Rh2P (Fm-3m) by DFT-PBEsol -> cell volume (Z = 4) 165.0 Å³
body-centered cubic Nb by DFT-PBE -> cell volume 36.13 Å³, number of atoms in the cell 2, volume per atom 18.06 Å³
WO3 (P-42_1m) by r2SCAN+rVV10 -> cell volume (16 atoms) 221.5 Å³, volume per atom 13.85 Å³
NbIr2 (I4/mmm) by HSEsol -> cell volume (6 atoms) 91.48 Å³, volume per atom 15.25 Å³
Li2Ca2Br5Cl (P1) by DFT (r2SCAN) -> cell volume 273.2 Å³, number of formula units Z 1
BaPbHf2O6 (Fm-3m) by MS1 -> cell volume (40 atoms) 570.7 Å³
AgRhGeS4 (Imma) by DFT-PBEsol -> cell volume 513.6 Å³, number of formula units Z 4
IrPtNiAl3 (P4mm) by DFT (LDA) -> cell volume 77.04 Å³, number of atoms in the cell 6, volume per atom 12.84 Å³
RbTiO(AsO4) (Pna21) by r2SCAN+D3 -> cell volume 945.3 Å³, number of atoms in the cell 64, volume per atom 14.77 Å³
In3P2As (P3m1) by PET-OMat-S (machine-learned potential) -> cell volume 164.9 Å³, number of formula units Z 1, volume per atom 27.49 Å³
fcc Cu by TM -> cell volume (4 atoms) 45.08 Å³, volume per atom 11.27 Å³
Ag2AlInO4 (P2/m) by hybrid DFT (HSE06) -> cell volume (8 atoms) 102.8 Å³